{"compound": "Hg3TeS2", "space_group": "Cc", "system": "Te vacancy", "method": "HSE", "remark": "further charges may be stable", "(+2/+1) CTL above the VBM [eV]": 0.11, "(+2/+1) CTL below the CBM [eV]": 0.01, "(+1/0) CTL above the VBM [eV]": 0.12, "(+1/0) CTL below the CBM [eV]": 0.00}
{"compound": "cubic MgNiPdIn", "space_group": "F4̄3m", "method": "r²SCAN", "mean atoms-in-molecules (AIM) charge on Mg [e]": 1.60, "mean atoms-in-molecules (AIM) charge on Ni [e]": -0.65, "mean atoms-in-molecules (AIM) charge on Pd [e]": -1.18, "mean atoms-in-molecules (AIM) charge on In [e]": 0.24}
{"compound": "hexagonal MnAuZn", "space_group": "P6̄2m", "method": "r²SCAN", "zz component of the Mn electric-field-gradient tensor in its principal axis system [×10²¹ V/m²]": 0.88, "EFG asymmetry (Mn)": 0.55, "absolute value of eQV_zz/h at the manganese nucleus [MHz]": 7.03, "highest Mn NQR frequency [MHz]": 2.00, "zz component of the Zn electric-field-gradient tensor in its principal axis system [×10²¹ V/m²]": 3.98, "EFG asymmetry (Zn)": 0.01}
{"compound": "monoclinic HfCu₃Si₂", "space_group": "C2/m", "method": "r²SCAN", "average Bader volume of Hf [Å^3]": 14.2, "average Bader volume of Cu [Å^3]": 12.4, "average Bader volume of Si [Å^3]": 15.7}
{"compound": "hexagonal Mo₃VS₈", "space_group": "P6̄m2", "system": "+0.75% biaxial strain parallel to (0001)", "method": "GGA-PBEsol", "magnetic moment [Bohr magnetons per atom]": 0.06}
{"compound": "monoclinic LiPrO₂", "space_group": "P2₁/c", "system": "lithium antisite on the praseodymium site", "method": "r2SCAN with HSE06 band edges", "remark": "further charges may be stable; 4f levels left out", "(−1/−2) CTL above the VBM [eV]": 1.18, "(−1/−2) CTL below the CBM [eV]": 3.78}
{"compound": "orthorhombic Co₃ZnGa₃", "space_group": "Pmc2₁", "method": "r²SCAN", "formation energy [eV per atom]": -0.15}
{"compound": "MgAl2O4", "space_group": "R3m", "method": "r²SCAN", "E_above_hull [meV/atom]": 16, "cohesion energy [eV per atom]": 6.13, "theoretical density [g/cc]": 3.58, "observed": "MgAl2O4 (Fd-3m): cohesive energy = 6.101 eV per atom; MgAl2O4 (spinel, Fd-3m): density = 3.55 g/cm³ (specific gravity of mineral)"}